Computed values

- AlGaAg [C2/m]: r²SCAN energy above the ground-state hull 64 meV per atom, cohesive energy per atom 3.06 eV per atom, electronic DOS g(E_F) 0.27 per eV per atom, bare Sommerfeld coefficient 1.92 mJ/(mol K²), density ρ 6.54 g/cm3
- InScCa [P6₃/mmc]: r²SCAN energy above the ground-state hull 55 meV per atom, cohesive energy per atom 3.25 eV per atom, electronic DOS g(E_F) 0.16 per eV per atom, bare Sommerfeld coefficient 1.11 mJ/(mol K²), density ρ 4.16 g/cm3
- LiNaSe [P4/nmm]: GGA-PBEsol heat capacity at constant pressure (300 K) 70.65 J/(mol K), entropy at 298.15 K 93.87 J/(mol K), orientationally averaged refractive index in the long-wavelength limit 2.134, optical anisotropy Δn (n_e − n_o) -0.034
- Co3Cu [R-3m]: PBEsol+DMFT Sommerfeld parameter γ 47.72 mJ/(mol K²)
- Pt₆Ti₂B [Fm3̄m]: PBEsol+DMFT Sommerfeld parameter γ 55.269 mJ/(mol K²)
- VNbHf₂N₄ [Cm]: PBEsol+DMFT Sommerfeld parameter γ 7.568 mJ/(mol K²)
- CuC₆O₄N₈H₄ [P1̄]: r2SCAN+rVV10 isochoric heat capacity C_V at T = 50 K 64 J/(mol K), isochoric heat capacity C_V at T = 100 K 136 J/(mol K), isochoric heat capacity C_V at T = 200 K 216 J/(mol K), isochoric heat capacity C_V at T = 298 K 278 J/(mol K), isochoric heat capacity C_V at T = 600 K 409 J/(mol K), isochoric heat capacity C_V at T = 1000 K 485 J/(mol K)
- HgCd4Te5 [R3m]: r2SCAN+rVV10 isochoric heat capacity C_V at T = 50 K 137 J/(mol K), isochoric heat capacity C_V at T = 100 K 206 J/(mol K), isochoric heat capacity C_V at T = 200 K 237 J/(mol K), isochoric heat capacity C_V at T = 298 K 244 J/(mol K), isochoric heat capacity C_V at T = 600 K 248 J/(mol K), isochoric heat capacity C_V at T = 1000 K 249 J/(mol K)
- Cu₃Ni [Pmmm]: PBEsol+DMFT Sommerfeld parameter γ 6.464 mJ/(mol K²)
- Zr2TiHfO8 [Imm2]: GGA-PBEsol frequency of the lowest Γ-point optical mode (negative values denote imaginary frequencies) 52.72 cm^-1, mean linear thermal expansivity at 300 K 4.966 10⁻⁶/K, macroscopic Grüneisen parameter at 300 K 1.192, heat capacity at constant pressure (300 K) 232.4 J/(mol K), entropy at 298.15 K 231.5 J/(mol K)
- ZnCd₂Te₂Se [Cmc2₁]: r2SCAN+rVV10, harmonic, at constant volume harmonic vibrational heat capacity at 298 K calculated with r2SCAN 144.6 J/(mol K)
- RhTl₂F₆ [Fm3̄m], -3% strain along [110], no Poisson relaxation: PBEsol+DMFT Sommerfeld parameter γ 22.149 mJ/(mol K²)
- AgPt₅Ge [P4/mmm]: r²SCAN energy above the ground-state hull 46 meV per atom, cohesive energy per atom 5.18 eV per atom, electronic DOS g(E_F) 0.67 per eV per atom, bare Sommerfeld coefficient 11.06 mJ/(mol K²), density ρ 17.02 g/cm3, ΔE_f with SOC -0.131 eV per atom
- Mg8Rh2Pd [C2/m]: r²SCAN energy above the ground-state hull 24 meV per atom, cohesive energy per atom 2.98 eV per atom, electronic DOS g(E_F) 0.32 per eV per atom, bare Sommerfeld coefficient 8.4 mJ/(mol K²), density ρ 4.35 g/cm3
- Ga₂ZnRhSc₄ [R3̄m]: r²SCAN energy above the ground-state hull 28 meV per atom, cohesive energy per atom 4.28 eV per atom, electronic DOS g(E_F) 0.49 per eV per atom, bare Sommerfeld coefficient 9.28 mJ/(mol K²), density ρ 5.61 g/cm3
- ZnPt₆Mn [P4/mmm]: r²SCAN energy above the ground-state hull 0.0 meV per atom, cohesive energy per atom 5.30 eV per atom, electronic DOS g(E_F) 0.74 per eV per atom, bare Sommerfeld coefficient 14.00 mJ/(mol K²), density ρ 18.05 g/cm3, ΔE_f with SOC -0.422 eV per atom
- InAg₃Ba₂Ge₄ [P4̄m2]: r²SCAN energy above the ground-state hull 53 meV per atom, cohesive energy per atom 3.41 eV per atom, electronic DOS g(E_F) 0.35 per eV per atom, bare Sommerfeld coefficient 8.3 mJ/(mol K²), density ρ 7.02 g/cm3
- Ta6V5Ru [Immm]: r²SCAN energy above the ground-state hull 73 meV per atom, cohesive energy per atom 6.57 eV per atom, electronic DOS g(E_F) 1.18 per eV per atom, bare Sommerfeld coefficient 33.5 mJ/(mol K²), density ρ 12.62 g/cm3, ΔE_f with SOC -0.133 eV per atom
- LiNb3 [Cmme]: a learned potential, harmonic, on a structure that the potential relaxed and DFT didn't ω_upper/ω_lower of the lowest phonon gap (MLIP, 1 if none) 1, E_ZP (ML potential) 31.9 meV per atom, vibrational entropy at 298 K from a machine-learning potential 132.4 J/(mol K)
- Cr₄P₇O₂₄ [P1̄]: r2SCAN+U energy above the ground-state hull 13 meV per atom, electronic DOS g(E_F) 0.17 per eV per atom, bare Sommerfeld coefficient 13.7 mJ/(mol K²), density ρ 3.16 g/cm3
- GaNi₂V [I4/mmm], (100) slab, t_film = 3.9 Å: PBEsol+DMFT Sommerfeld parameter γ 6.188 mJ/(mol K²)
- VAlO₄ [P1̄], element: V: r2SCAN+U, harmonic first phononic bandgap edge ratio f_upper/f_lower from r2SCAN+U (1 when there is no gap) 1.03, zero-point energy (r2SCAN+U) 85.2 meV per atom, r2SCAN+U vibrational entropy S_vib at 298 K 89.4 J/(mol K), average vibrational frequency of V atoms (r2SCAN+U) 429 cm^-1, average V force constant from r2SCAN with a Hubbard U correction 810 N/m, one-dimensional root-mean-square displacement of vanadium at 0 K from r2SCAN+U 0.0359 Å
- AuNiSb₄ [P2₁/c]: r²SCAN energy above the ground-state hull 11 meV per atom, cohesive energy per atom 3.16 eV per atom, electronic DOS g(E_F) 0.49 per eV per atom, bare Sommerfeld coefficient 6.90 mJ/(mol K²), density ρ 9.02 g/cm3, ΔE_f with SOC -0.122 eV per atom
- Pd2Cu [P63/mmc]: r²SCAN energy above the ground-state hull 67 meV per atom, cohesive energy per atom 4.05 eV per atom, electronic DOS g(E_F) 1.15 per eV per atom, bare Sommerfeld coefficient 8.10 mJ/(mol K²), density ρ 10.93 g/cm3
- YCu3Zn2 [P6/mmm]: r²SCAN energy above the ground-state hull 38 meV per atom, cohesive energy per atom 3.38 eV per atom, electronic DOS g(E_F) 0.51 per eV per atom, bare Sommerfeld coefficient 7.20 mJ/(mol K²), density ρ 7.40 g/cm3
- SrCu6Ge2 [P4/mmm]: r²SCAN energy above the ground-state hull 52 meV per atom, cohesive energy per atom 3.83 eV per atom, electronic DOS g(E_F) 0.29 per eV per atom, bare Sommerfeld coefficient 6.21 mJ/(mol K²), density ρ 7.36 g/cm3
- AlNiTa₄ [P4/mcc]: r²SCAN energy above the ground-state hull 46 meV per atom, cohesive energy per atom 6.91 eV per atom, electronic DOS g(E_F) 0.70 per eV per atom, bare Sommerfeld coefficient 9.84 mJ/(mol K²), density ρ 13.7 g/cm3, ΔE_f with SOC -0.240 eV per atom
- NiIrSi [P4/nmm]: PBEsol+DMFT Sommerfeld parameter γ 7.263 mJ/(mol K²)
- orthorhombic InAgS₂: r2SCAN, harmonic ratio of upper to lower edge energy of the lowest-energy phonon gap with the r2SCAN meta-GGA (taken as 1 if gapless) 1.48, zero-point energy (r2SCAN) 31.7 meV per atom, S_vib(298 K, r2SCAN) 151.6 J/(mol K)
- Al₁₁CoY [C2/m]: r²SCAN energy above the ground-state hull 74 meV per atom, cohesive energy per atom 3.91 eV per atom, electronic DOS g(E_F) 0.42 per eV per atom, bare Sommerfeld coefficient 13.0 mJ/(mol K²), density ρ 3.49 g/cm3
- SnBeTh [P6₃/mmc]: r²SCAN energy above the ground-state hull 0.0 meV per atom, cohesive energy per atom 4.81 eV per atom, electronic DOS g(E_F) 0.19 per eV per atom, bare Sommerfeld coefficient 1.32 mJ/(mol K²), density ρ 8.82 g/cm3, ΔE_f with SOC -0.480 eV per atom
- Ni₃Ta [Fmmm]: GGA-PBEsol mean linear thermal expansivity at 300 K 8.509 10⁻⁶/K, macroscopic Grüneisen parameter at 300 K 1.911, heat capacity at constant pressure (300 K) 95.28 J/(mol K), entropy at 298.15 K 118.72 J/(mol K)